YCrSiO5 (C2/c) | r2SCAN+U | net magnetic moment 0.00 μB/formula unit
dititanium nitride (P-31m) | r2SCAN | total magnetic moment 0.00 μB per formula unit
Fe2TlLiBr8 (C2/m) | r2SCAN+U+rVV10 | magnetic moment 0.00 μB/formula unit
CuHoAs2 (P4/nmm) | PBEsol+U (remark: other calculations of this phase find no net moment) | net magnetic moment per formula unit 3.97 μB
TiCrSn2O8 (Immm) | HSE06 (remark: another spin order may be lower) | net magnetic moment per formula unit 2.00 μB
B2 FeCo (Pm-3m) | r2SCAN | total magnetic moment 4.82 μB/formula unit
lithium metahafnate (Cmmm) | r2SCAN | net moment per formula unit 0.00 μB
andalusite (Al2SiO5) | r2SCAN | net moment 0.00 μB/formula unit
Mn4SnSe8 (F-43m) | r2SCAN | magnetic moment 15.61 μB/formula unit
PtNi (I4_1/amd) | PBEsol | net moment per formula unit 1.02 μB
Al3CrO4(OH)4 (R3m) | r2SCAN+rVV10 | total magnetic moment per formula unit 0.00 μB
Co4Mn3Si (I4/mmm) | r2SCAN | magnetic moment 13.00 μB per formula unit